{"formula": "Pb3O2(OH)Cl", "sg": "Pmc21", "xc": "r2SCAN+rVV10", "unit-cell volume [Å³]": 600.0, "number of atoms in the cell": 32, "volume per atom [Å³]": 18.75}
{"formula": "KNaS2O3", "sg": "P-3m1", "xc": "HSE06", "volume of the conventional unit cell (14 atoms) [Å³]": 274.4}
{"formula": "tetragonal lithium gold chloride (LiAuCl2)", "sg": "P42/mbc, No. 135", "xc": "r2SCANh", "unit-cell volume (16 atoms) [Å³]": 361.0, "volume per atom [Å³]": 22.56}
{"formula": "hexagonal barium strontium copper selenide (Ba3SrCu2Se4)", "sg": "P6322, No. 182", "xc": "r2SCAN", "conventional cell volume [Å³]": 583.8, "number of formula units Z": 2, "volume per atom [Å³]": 29.19}
{"formula": "monoclinic gallium titanium tantalum oxide (GaTi2TaO8)", "sg": "Pc, No. 7", "xc": "r2SCANh", "cell volume [Å³]": 248.4, "number of formula units Z": 2}
{"formula": "cubic La1 Na1 O6 Sr1 Te1", "sg": "F-43m, No. 216", "xc": "r2SCAN", "unit cell volume [Å³]": 525.4, "number of atoms in the cell": 40, "volume per atom [Å³]": 13.14}
{"formula": "monoclinic Cd1 Ga4 P4 S1", "sg": "Cm, No. 8", "xc": "SevenNet-l3i5+D3(BJ) (machine-learned potential)", "unit cell volume (Z = 2) [Å³]": 420.3}
{"formula": "AlB2-type ScB2", "xc": "WC", "unit cell volume [Å³]": 29.52, "number of atoms in the cell": 3, "volume per atom [Å³]": 9.841}